formula  system  method  remark  result
amorphous SiO2  Ce on Si's site  DFT-HSE06  this method missed its lab check; a learned potential made the glass; HSE06 spreads holes too much in silica; often inside a band  σ of the vertical level E − E$_V$ over sites, q = 0 → +1 0.09 eV
InGaZnO$_4$ glass  phosphorus at the oxygen position  DFT-HSE06  this method missed its lab check; a learned potential made the glass; often inside a band  σ of the vertical level E − E$_V$ over sites, q = 0 → -1 0.55 eV
amorphous Sc2O3  interstitial C  DFT-HSE06  this method missed its lab check; a learned potential made the glass  σ of the vertical level E − E$_V$ over sites, q = 0 → -1 0.40 eV; σ of the vertical level E − E$_V$ over sites, q = -1 → 0 0.46 eV; σ of the vertical level E − E$_V$ over sites, q = -1 → -2 0.49 eV; σ of the vertical level E − E$_V$ over sites, q = -2 → -1 0.36 eV; σ of the vertical level E − E$_V$ over sites, q = -3 → -2 0.34 eV; σ of the vertical level E − E$_V$ over sites, q = -3 → -4 0.31 eV
amorphous Zr2Al2O7  Y on Zr's site  DFT-HSE06  this method missed its lab check; a learned potential made the glass; only 3 of 6 sites gave a value  σ of the vertical level E − E$_V$ over sites, q = 0 → -1 0.25 eV
amorphous HfSiO4  Pb on Hf's site  DFT-HSE06  this method missed its lab check; a learned potential made the glass; only 3 of 6 sites gave a value  σ of the vertical level E − E$_V$ over sites, q = +1 → 0 0.23 eV
Si$_4$N$_2$O$_5$ glass  bromine at the oxygen position  DFT-HSE06  this method missed its lab check in oxides; a learned potential made the glass; HSE06 spreads holes too much in silica; only 2 of 6 sites gave a value  σ of the vertical level E − E$_V$ over sites, q = -1 → 0 0.53 eV
Si$_2$N$_2$O glass  iron at the silicon position  DFT-HSE06  this method missed its lab check in oxides; a learned potential made the glass; only 2 of 6 sites gave a value  σ of the vertical level E − E$_V$ over sites, q = +1 → 0 0.04 eV
La$_2$O$_3$ glass  nitrogen interstitial defect  DFT-HSE06  this method missed its lab check; a learned potential made the glass  σ of the vertical level E − E$_V$ over sites, q = 0 → +1 0.23 eV; σ of the vertical level E − E$_V$ over sites, q = 0 → -1 0.24 eV; σ of the vertical level E − E$_V$ over sites, q = -1 → 0 0.26 eV; σ of the vertical level E − E$_V$ over sites, q = -2 → -1 0.11 eV; σ of the vertical level E − E$_V$ over sites, q = -2 → -3 0.32 eV; σ of the vertical level E − E$_V$ over sites, q = -3 → -2 0.12 eV
TeO$_2$ glass  chlorine interstitial defect  DFT-HSE06  this method missed its lab check; a learned potential made the glass  σ of the vertical level E − E$_V$ over sites, q = 0 → +1 0.03 eV; σ of the vertical level E − E$_V$ over sites, q = 0 → -1 0.15 eV
La$_2$Si$_2$O$_7$ glass  oxygen self-interstitial  DFT-HSE06  this method missed its lab check; a learned potential made the glass  σ of the vertical level E − E$_V$ over sites, q = -1 → -2 0.61 eV
amorphous HfO2  Ga on Hf's site  DFT-HSE06  this method missed its lab check; a learned potential made the glass  σ of the vertical level E − E$_V$ over sites, q = 0 → -1 0.23 eV; σ of the vertical level E − E$_V$ over sites, q = -2 → -1 0.51 eV; σ of the vertical level E − E$_V$ over sites, q = -2 → -3 0.43 eV; σ of the vertical level E − E$_V$ over sites, q = -3 → -2 0.46 eV
SiN$_{1.333}$ glass  boron at the silicon position  DFT-HSE06  this method missed its lab check in oxides; a learned potential made the glass; only 2 of 6 sites gave a value  σ of the vertical level E − E$_V$ over sites, q = -1 → 0 0.19 eV